Calculated properties

tetragonal Li₂O₄SnSr [No. 121] by DFT-r2SCAN -> ρ_calc 4.65 g/cc, energy relative to competing phases 48 meV/atom, E_coh 4.71 eV/atom
monoclinic Cr₄LiMoS₈ [No. 10] by DFT-r2SCAN -> ρ_calc 3.88 g/cc, energy relative to competing phases 47 meV/atom, E_coh 4.24 eV/atom
orthorhombic BaPd₃Si₄Zn [No. 63] by r2SCAN+rVV10 -> ρ_calc 6.58 g/cc, E_coh 4.55 eV/atom, density of states at the Fermi energy 0.28 per eV per atom
orthorhombic Be₆Cr₆Hf [No. 71], NSP calculation by DFT-r2SCAN -> ρ_calc 6.54 g/cc, E_coh 3.75 eV/atom, density of states at the Fermi energy 0.62 per eV per atom
paraelectric hexagonal yttrium manganate by r2SCAN+U -> ρ_calc 5.10 g/cc, energy relative to competing phases 22 meV/atom; vs experiment: YMnO3 (hexagonal, P63cm): density 5.14 g/cm³ (single crystal)
LiCaAl [Pnma] by DFT-PBEsol -> ρ_calc 1.83 g/cc, density of states at the Fermi energy 0.34 per eV per atom
triclinic CaMoO₇W [No. 2] by DFT-r2SCAN -> ρ_calc 4.79 g/cc, energy relative to competing phases 123 meV/atom, E_coh 6.01 eV/atom
Re4Pt3 [P4/mmm] by DFT-r2SCAN -> ρ_calc 19.74 g/cc, energy relative to competing phases 600 meV/atom, E_coh 6.37 eV/atom, density of states at the Fermi energy 0.77 per eV per atom